DFT results

Task: estimate the PET-OMat-S (machine-learned potential) result for ordered Hf0.75Zr0.25N (R-3m).
Answer: unit cell volume (hexagonal axes, 24 atoms) 282.6 Å³